Within r²SCAN + SOC, AgCrCs2I6 in Fm-3m is found to have an orbital moment of Cr for c-axis magnetisation of 0.051 μB and a Cr orbital moment for magnetization along the a axis of 0.048 μB.

Within r²SCAN + SOC, CCo2MgMn in P4/mmm is found to have a m_orb(Co) for M ∥ [1 −1 0] of 0.057 μB.

Ni2Pd2Cu in Cmmm was studied in r²SCAN + SOC, where its orbital moment of Ni for c-axis magnetisation equals 0.063 μB, its orbital moment of Pd for c-axis magnetisation equals 0.024 μB and its Ni orbital moment for magnetization along the a axis equals 0.069 μB.

Within r²SCAN + SOC, C15 Ru2Th is found to have a m_orb(Th) for M ∥ [1 −1 −1] of -0.003 μB.

CFe2SiTh in Cmcm was studied in r²SCAN + SOC, where its orbital moment μ_L of Fe for b-axis magnetisation equals 0.070 μB.

Within r²SCAN + SOC, L12 Pt3V is found to have a V orbital moment for magnetization along the a axis of 0.017 μB and a Pt orbital moment for magnetization along the a axis of 0.045 μB.

CoPdZn2 in P4/mmm was studied in r²SCAN + SOC, where its orbital moment of Co for c-axis magnetisation equals 0.059 μB and its Co orbital moment for magnetization along the a axis equals 0.068 μB.

Within r²SCAN + SOC, CuTi2V in P4/mmm is found to have an orbital moment of Ti for c-axis magnetisation of -0.004 μB, an orbital moment of V for c-axis magnetisation of -0.019 μB, an orbital moment of Cu for c-axis magnetisation of 0.001 μB, a Ti orbital moment for magnetization along the a axis of -0.002 μB, a V orbital moment for magnetization along the a axis of -0.019 μB and a Cu orbital moment for magnetization along the a axis of 0.005 μB.

Cu3Mn3Te8 in R-3m was studied in r²SCAN + SOC, where its Mn orbital moment for magnetization along the a axis equals 0.044 μB.

Within r²SCAN + SOC, La2FePdN in P4/mmm is found to have an orbital moment of Fe for c-axis magnetisation of 0.057 μB, an orbital moment of Pd for c-axis magnetisation of -0.005 μB, a Fe orbital moment for magnetization along the a axis of 0.035 μB and a Pd orbital moment for magnetization along the a axis of -0.001 μB.

Within r²SCAN + SOC, Rh3V2Zn in P4/mmm is found to have an orbital moment of V for c-axis magnetisation of 0.006 μB and a V orbital moment for magnetization along the a axis of -0.003 μB.

CoPTa in Pnma was studied in r²SCAN + SOC, where its orbital moment of Co for c-axis magnetisation equals 0.044 μB.

Within r²SCAN + SOC, cubic F6MnRb2 is found to have a Mn orbital moment for magnetization along the a axis of -0.017 μB.

Within r²SCAN + SOC, CrMnIr2 in Pmm2 is found to have a Cr orbital moment for magnetization along the a axis of 0.065 μB, a Mn orbital moment for magnetization along the a axis of 0.064 μB, an orbital moment μ_L of Cr for b-axis magnetisation of 0.056 μB and an orbital moment μ_L of Mn for b-axis magnetisation of 0.060 μB.

CoNiCuGe in F-43m was studied in r²SCAN + SOC, where its orbital moment of Co for c-axis magnetisation equals 0.049 μB, its orbital moment of Ni for c-axis magnetisation equals 0.003 μB, its Co orbital moment for magnetization along the a axis equals 0.052 μB and its Ni orbital moment for magnetization along the a axis equals -0.002 μB.

Within r²SCAN + SOC, Ca3Ni8Pt in R-3m is found to have an orbital moment of Pt for c-axis magnetisation of 0.019 μB and a Pt orbital moment for magnetization along the a axis of 0.021 μB.